Calculated properties

compound  symmetry  method  result
Ca1 Mg2 Y3  No. 123  r²SCAN  energy above hull 52 meV/atom; cohesive energy 3.00 eV/atom; states at Fermi level 1.08 per eV per atom; unenhanced Sommerfeld coefficient 15.30 mJ/(mol K²); density 3.17 g/cm³
Y8GeTe3Se3  R-3m  r²SCAN+rVV10  energy above hull 64 meV/atom; cohesive energy 5.23 eV/atom; states at Fermi level 0.45 per eV per atom; unenhanced Sommerfeld coefficient 16.1 mJ/(mol K²); density 5.64 g/cm³; formation energy with spin-orbit coupling -1.594 eV/atom